InRuO4 in P2_1/c; r2SCAN shifted to the HSE06 gap; calculated absorption edge offset above E_g: 0.16 eV; E_onset (direct absorption, α = 10/μm): 2.21 eV; α at 589 nm (direct transitions only): 4.7 per μm; η_max of an ideal 0.5 μm thick solar cell (direct transitions only): 21.7 %
ZnRh2SiS6 in I4_1/amd; r2SCAN+rVV10; calculated band-gap energy: 1.48 eV